DFT results

Au2InPd7Sn2 [Cm], on the lattice of Au2AgPd7Sn2 | HSE06 | computed band gap: 0.00 eV
MnCrSe₄ [C2/m, no. 12] | HSE06 | computed band gap: 0.00 eV
PtZnIn₂ [P6₃/mmc, no. 194] | HSE06 | computed band gap: 0.00 eV
ordered W₀.₂₅Mo₀.₇₅N [P3m1, no. 156] | HSE06 | computed band gap: 0.00 eV
BaBi₂Te₄ [Cmcm, no. 63] | HSE06 | computed band gap: 0.95 eV
USnSe₄ [C2/m, no. 12] | HSE06 | computed band gap: 0.00 eV
LiLuF4 [I41/a] | HSE06 | computed band gap: 10.07 eV [expt.: band gap 10.4 eV (scheelite, single crystal)]
Ca2Li2STeF2 [P4mm] | HSE12s | computed band gap: 2.65 eV